First-principles data

According to r²SCAN, Ta3RhS6 (P6_322) has a unit cell volume of 346.4 Å³, a number of atoms in the cell of 20 and a volume per atom of 17.32 Å³.